We ran r2SCAN on MgLa<sub>8</sub> (I4/mmm) and found that its unscreened plasma frequency is 3.12 eV, its v<sub>F</sub>,rms is 3.06 ×10⁵ m/s, its ρ·λ is 16.7 ×10⁻¹⁶ Ω m², its smallest intraband plasma frequency is 2.89 eV, its largest principal value of ω<sub>p</sub> is 3.52 eV and its ρ<sub>0λ</sub> along the best axis is 12.8 ×10⁻¹⁶ Ω m².

We ran r2SCAN+rVV10 on BiSb (Imm2) and found that its −ε′/ε″ (633 nm) is 0.34, its α<sub>s</sub> (opaque sample) is 24 %, its light transmittance τ<sub>v</sub> of a 10 nm layer is 9 %, its spectral width of the hyperbolic regime is 0.18 eV and its average imaginary part of the interband relative permittivity (800–2500 nm) is 91.

We ran r2SCAN + spin-orbit coupling on InBiO<sub>4</sub> (P2/c) (remark: The undoped crystal's own electrons and holes change the coefficient by 10 μV/K or more up to 10¹⁹ per cm³ at 300 K, up to 10²⁰ at 600 K and up to 10²¹ at 900 K, and the second set's often at heavier doping and lower temperature too. Those values, of which some even have their sign reversed, hang on the gap, and on giving electrons and holes the same relaxation time. r2SCAN usually makes a gap too narrow. HSE06 gives these bands a gap of 1.16 eV) and found that its σ/τ (undoped, best-conducting axis, 300 K) is 0.040 ×10¹⁸ per Ω m s, its σ/τ (undoped, best-conducting axis, 600 K) is 1.1 ×10¹⁸ per Ω m s, its σ/τ (undoped, best-conducting axis, 900 K) is 3.6 ×10¹⁸ per Ω m s, its second-highest principal conductivity over scattering time at room temperature without doping is 0.036 ×10¹⁸ per Ω m s, its second-highest principal conductivity over scattering time at 600 K without doping is 1.0 ×10¹⁸ per Ω m s and its second-highest principal conductivity over scattering time at 900 K without doping is 3.4 ×10¹⁸ per Ω m s.

We ran HSE06 on interstitial H in celestine (SrSO4) (Pnma) and found that its transition level ε(-/+) measured from the VBM is 4.35 eV and its transition level ε(-/+) measured down from the CBM is 3.74 eV.

When PdBi<sub>2</sub>CaO<sub>6</sub> (R3) is calculated with HSE06, the calculated direct band gap is 2.51 eV, the calculated E<sub>g</sub> (with SOC) is 2.25 eV and the calculated lowest direct energy gap with spin–orbit effects is 2.42 eV.

We ran r2SCAN+U on RbPuF5 (P-1) and found that its energy separation between the spin-up and spin-down valence band maxima is 1.29 eV and its fully spin-polarised energy range at the bottom of the conduction band is 0.96 eV.

When a Cu vacancy (VCu) in CuAgS (Cmcm) is calculated with HSE06, the transition level ε(-/0) measured from the VBM is 0.04 eV and the transition level ε(-/0) measured down from the CBM is 0.98 eV.

When CuRb<sub>3</sub>I<sub>2</sub> (Immm) is calculated with r2SCAN, the volume per atom is 48.8 Å^3/atom.

When Ge<sub>4</sub>Se<sub>3</sub>S (P6<sub>3</sub>mc) is calculated with r2SCAN+rVV10, the magnetization M is 0.00 μ_B/atom.

We ran PBEsol on zinc-blende BeS ((110) plane strained biaxially by +1%) and found that its strain energy is 1.864 meV per atom and its average in-plane stress (tensile positive) is 2.138 GPa.

When Tl8Al6Si6O24ClF (P23) is calculated with HSE06, the calculated band gap is 4.72 eV.

We ran r2SCAN+rVV10 on Ca<sub>2</sub>GeSe<sub>4</sub> (Ama2) and found that its shear modulus μ is 17.5 GPa, its Young's modulus of elasticity is 45.5 GPa, its Poisson coefficient is 0.30, its ρ<sub>calc</sub> is 4.27 g/cc, its modulus of hydrostatic compression is 36.3 GPa and its A^U is 0.30.

We ran r2SCAN on La<sub>4</sub>SiO<sub>8</sub> (Pnma) and found that its electron mass parallel to the c-axis is 2.7 m₀, its electron effective mass m<sub>e</sub>* along the b direction is 7.2 m₀ and its conduction-band effective mass along a is 20 m₀.

We ran r2SCAN on Zr<sub>4</sub>O (R-3) and found that its calculated band gap is 0.00 eV.

When Zr2VIr3 (P63/mmc) is calculated with r2SCAN, the shortest V–Ir bond length is 2.54 Å and the shortest Zr–Ir bond length is 2.90 Å.

When RuGaAcO<sub>6</sub> (P-31c) is calculated with r2SCAN, the shortest Ru–O bond length is 1.91 Å, the shortest Ga–O bond length is 1.97 Å and the shortest Ac–O bond length is 2.53 Å.

We ran PBEsol on Al<sub>7</sub>Li (Fm-3m) and found that its logarithmic average phonon frequency ω<sub>log</sub> is 25.6 meV, its λ<sub>L</sub> (clean limit) is 26 nm, its intrinsic coherence length ξ<sub>0</sub> is 1890 nm and its λ<sub>ep</sub>⟨(ħω)²⟩ is 346 meV².

We ran HSE06 + spin-orbit coupling on valence-band holes in In<sub>2</sub>Ag<sub>2</sub>GeSe<sub>6</sub> (Cc) and found that its peak thermoelectric power factor per relaxation time at room temperature is 7.0 ×10¹⁰ W/(m K² s), its peak thermoelectric power factor per relaxation time at 600 K is 17 ×10¹⁰ W/(m K² s) and its peak thermoelectric power factor per relaxation time at 900 K is 25 ×10¹⁰ W/(m K² s).

When RhLa<sub>2</sub>Ge<sub>6</sub> (P-3m1) is calculated with r2SCAN, the C11 is 130 GPa, the C12 is 42.1 GPa, the C13 is 66.2 GPa, the C33 is 181 GPa, the C44 is 53.9 GPa and the C14 is -8.1 GPa.

When a La atom occupying a Sr lattice site (LaSr) in Bi<sub>2</sub>SrO<sub>4</sub> (C2/m) (in the growth regime where the defect forms most readily) is calculated with r2SCAN+rVV10 with HSE06 band edges (remark: further charges may be stable), the defect formation energy of the +1 charge state for E<sub>F</sub> at the valence band edge is -2.34 eV and the defect formation energy of the 0 charge state for E<sub>F</sub> at the valence band edge is 1.36 eV.

When Bi<sub>7</sub>In<sub>8</sub>P (F-43m) is calculated with LDA (remark: doubtful: it includes the strain energy of another functional's geometry), the E<sub>form</sub> is 0.02 eV atom⁻¹.

We ran r2SCAN+U on Sr2CoWO6 (P21/c) and found that its B/G is 2.29, its speed of sound (longitudinal) is 5.88 km/s, its sound velocity v<sub>T</sub> (shear mode) is 3.09 km/s, its Debye sound velocity v<sub>D</sub> is 3.45 km/s, its Debye temp. is 443 K and its minimum phonon thermal conductivity is 1.2 W m⁻¹ K⁻¹.

We ran r2SCAN on the VMgO<sub>2</sub> (10-17) surface (R-3m) (remark: may be polar) and found that its γ<sub>surf</sub> is 1.70 J/m².

We ran r2SCAN+rVV10 on VNiCs<sub>2</sub>S<sub>4</sub> (C2/c) and found that its hole effective mass along b is 4.5 m₀ and its hole mass 13° off the bc-plane normal is 30 m₀.